Formula; Space group; System; Method; Remark; Result
Sr3Ta6Si4O26; P-62m, No. 189; silicon vacancy; r²SCAN with HSE06 band edges; -; N_unpaired (q = -4) 0.00
stannite copper zinc tin selenide; -; tin vacancy; r²SCAN with HSE06 band edges; -; "N_unpaired (q = +2) 0.00; N_unpaired (q = +1) 1; N_unpaired (q = 0) 0.00; N_unpaired (q = -2) 0.00"
iridium(III) fluoride; R-3c, No. 167; iridium self-interstitial; r²SCAN with HSE06 band edges; -; "N_unpaired (q = +1) 2; N_unpaired (q = 0) 1; N_unpaired (q = -1) 2"
Ba4Ga2O7; P2_1/c, No. 14; barium vacancy, Wyckoff 4e, x = 0.25, y = 0.55, z = 0.79; r²SCAN with HSE06 band edges; -; "N_unpaired (q = +2) 0.00; N_unpaired (q = +1) 1; N_unpaired (q = 0) 0.00; N_unpaired (q = -1) 1; N_unpaired (q = -2) 0.00"
BeZnSn2As4; I-4, No. 82; chromium on the tin site, Wyck. 2d, x/a = 0, y/b = 0.5, z/c = 0.75; r²SCAN with HSE06 band edges; -; "N_unpaired (q = 0) 2; N_unpaired (q = -1) 3; N_unpaired (q = -2) 4"
Mg3Al14O24; Cm, No. 8; chlorine on the oxygen site, site at 0.27 0 0.63, multiplicity 2, Wyckoff letter a; r²SCAN with HSE06 band edges; further charges may be stable; "N_unpaired (q = +1) 0.00; N_unpaired (q = 0) 1"
Y2Mo4O15; P21/c; F on O's site, site 4e at 0.28 0.65 0.08; r²SCAN with HSE06 band edges; -; "N_unpaired (q = +1) 0.00; N_unpaired (q = 0) 1"
CdZnGe2P4; I-4; Ge on Zn's site; r²SCAN with HSE06 band edges; -; "N_unpaired (q = +2) 0.00; N_unpaired (q = +1) 1; N_unpaired (q = 0) 0.00"
yttrium vanadate; Cmcm, No. 63; hydrogen interstitial defect; r²SCAN with HSE06 band edges; -; "N_unpaired (q = +1) 0.00; N_unpaired (q = 0) 1"
Na2Ga2GeO6; C2/m; F on O's site, site 8j at 0.22 0.16 0.69; r²SCAN with HSE06 band edges; further charges may be stable; "N_unpaired (q = +1) 0.00; N_unpaired (q = 0) 1"
chalcopyrite BeSiP2; -; beryllium vacancy; r²SCAN with HSE06 band edges; further charges may be stable; "N_unpaired (q = +2) 0.00; N_unpaired (q = -1) 1; N_unpaired (q = -2) 0.00"
Zn4BeS5; I-4m2, No. 119; manganese on the zinc site, Wyckoff 4e, x = 0, y = 0, z = 0.2; r²SCAN with HSE06 band edges; further charges may be stable; N_unpaired (q = 0) 5
parawollastonite (monocalcium silicate); P2_1/c, No. 14; calcium self-interstitial; r²SCAN with HSE06 band edges; further charges may be stable; "N_unpaired (q = +2) 0.00; N_unpaired (q = +1) 1; N_unpaired (q = 0) 0.00"
sulvanite-type copper tantalum telluride; -; antisite tantalum on the copper sublattice; r²SCAN+rVV10 with HSE06 band edges; -; "N_unpaired (q = +2) 0.00; N_unpaired (q = +1) 1; N_unpaired (q = -1) 1"
calcium carbodiimide; R-3m, No. 166; nitrogen self-interstitial; r²SCAN with HSE06 band edges; -; "N_unpaired (q = +1) 0.00; N_unpaired (q = 0) 1; N_unpaired (q = -1) 0.00; N_unpaired (q = -2) 1; N_unpaired (q = -3) 0.00"
stannite Cu2HgSiTe4; -; phosphorus on the silicon site; r²SCAN+rVV10 with HSE06 band edges; -; "N_unpaired (q = +1) 0.00; N_unpaired (q = 0) 1"
Na2Ca3Si6O16; P-1; Na on Ca's site, site 2i at 0.47 0.62 0.62; r²SCAN with HSE06 band edges; further charges may be stable; "N_unpaired (q = 0) 1; N_unpaired (q = -1) 0.00"
Ta2Pd3Se8; Pbam, No. 55; titanium on the tantalum site; r²SCAN with HSE06 band edges; -; "N_unpaired (q = 0) 1; N_unpaired (q = -1) 0.00"
2H-moly disulfide; -; lanthanum on the molybdenum site; r²SCAN+rVV10 with HSE06 band edges; further charges may be stable; "N_unpaired (q = 0) 1; N_unpaired (q = -2) 1"
trihafnium tetranitride; C2/m, No. 12; nitrogen vacancy, lattice site 4i, frac. coords [0.15, 0, 0.34]; r²SCAN with HSE06 band edges; further charges may be stable; "N_unpaired (q = +3) 0.00; N_unpaired (q = +2) 1"
CdZn3Se4; P-4m2, No. 115; antisite selenium on the zinc sublattice, Wyck. 1d, x/a = 0, y/b = 0, z/c = 0.5; r²SCAN+rVV10 with HSE06 band edges; -; "N_unpaired (q = +2) 0.00; N_unpaired (q = +1) 1; N_unpaired (q = 0) 0.00; N_unpaired (q = -1) 1; N_unpaired (q = -2) 0.00"
lanthanum metaborate; C2/c, No. 15; boron vacancy, Wyckoff 4e, x = 0, y = 0.78, z = 0.25; r²SCAN with HSE06 band edges; further charges may be stable; "N_unpaired (q = +3) 0.00; N_unpaired (q = +2) 1; N_unpaired (q = +1) 0.00; N_unpaired (q = -2) 1; N_unpaired (q = -3) 0.00"
CdGaON; Pca2_1, No. 29; cadmium vacancy; r²SCAN with HSE06 band edges; -; "N_unpaired (q = -1) 1; N_unpaired (q = -2) 0.00"
apatite-type strontium vanadate fluoride; -; antisite fluorine on the oxygen sublattice, lattice site 12i, frac. coords [0.09, 0.34, 0.57]; r²SCAN with HSE06 band edges; further charges may be stable; "N_unpaired (q = +1) 0.00; N_unpaired (q = 0) 1"
AlWO4; C2/m; F on O's site, site 8j at 0.15 0.25 0.3; r²SCAN with HSE06 band edges; further charges may be stable; "N_unpaired (q = +1) 0.00; N_unpaired (q = 0) 1"
Ca2PtSnO6; P21/c; Al on Sn's site; r²SCAN with HSE06 band edges; further charges may be stable; "N_unpaired (q = 0) 1; N_unpaired (q = -1) 0.00"
As2O5; P41212; Mo on As's site, site 4a at 0.1 0.1 0; r²SCAN with HSE06 band edges; -; "N_unpaired (q = +1) 0.00; N_unpaired (q = 0) 1"
rock-salt CdS; Fm-3m; Ni on Cd's site; r²SCAN with HSE06 band edges; -; "N_unpaired (q = +2) 0.00; N_unpaired (q = +1) 1; N_unpaired (q = 0) 2"
barium hydride nitride; R-3m, No. 166; iron on the barium site; r²SCAN with HSE06 band edges; further charges may be stable; "N_unpaired (q = +3) 3; N_unpaired (q = +1) 3"
calcium metavanadate; C2/m, No. 12; fluorine on the oxygen site, lattice site 4i, frac. coords [0.09, 0, 0.73]; r²SCAN with HSE06 band edges; -; "N_unpaired (q = +1) 0.00; N_unpaired (q = 0) 1; N_unpaired (q = -1) 0.00"
CaCrO4; I41/amd; interstitial Ca; r²SCAN with HSE06 band edges; further charges may be stable; "N_unpaired (q = +2) 0.00; N_unpaired (q = +1) 1; N_unpaired (q = 0) 2"
Ag6Mo10O33; P-1, No. 2; strontium on the silver site, lattice site 2i, frac. coords [0.16, 0.48, 0.21]; r²SCAN with HSE06 band edges; further charges may be stable; "N_unpaired (q = +1) 0.00; N_unpaired (q = 0) 1"